Formula & Space group & Method & Refractive index at 589 nm (along a) & Refractive index at 589 nm (along b) & Refractive index at 589 nm (along c) \\
\hline
orthorhombic LiVH2P2O8 & P21212 & r2SCAN+U shifted to the HSE06 gap & 1.68 & 1.64 & 1.75 \\